According to r2SCAN+rVV10, a self-trapped electron in K5AgO2S (P4/mmm) (remark: no self-trapped carrier was found) has an E_trap of 0.00 eV.
According to r²SCAN, a self-trapped electron in AgBi3O2(PO4)2 (P1) has an E_trap of 0.75 eV, a trap level below the conduction band edge of 2.04 eV, an energy cost of the lattice distortion of 1.29 eV and a barrier height for site-to-site hopping of 0.42 eV.
According to r2SCAN+rVV10, a self-trapped hole in Hg(NO3)(OH) (P21/c) has an E_trap of 0.84 eV, a level energy relative to the VBM (E − E_VBM) of 2.03 eV and an energy cost of the lattice distortion of 1.19 eV.
At the r2SCAN+rVV10 level, a self-trapped electron polaron in YSbSe₃ (P2₁/m) (remark: no self-trapped carrier was found) shows an E_trap of 0.00 eV.